Crystal & Space group & Method & Result \\
\hline
orthorhombic cesium silver fluoride CsAgF5 & Immm, no. 71 & r2SCAN shifted to the HSE06 gap & direct-transition absorption onset at α = 10 × 10⁴ cm⁻¹ 1.43 eV; ideal PCE at 0.5 μm absorber thickness (direct transitions only) 31.2 % \\
Fr4Br3Cl & Pm-3m & r2SCAN+rVV10 shifted to the HSE06 gap & direct-transition absorption onset at α = 10 × 10⁴ cm⁻¹ 6.04 eV; direct optical absorption coefficient α at λ = 589 nm 0.00 per μm; ideal PCE at 0.5 μm absorber thickness (direct transitions only) 0.0 % \\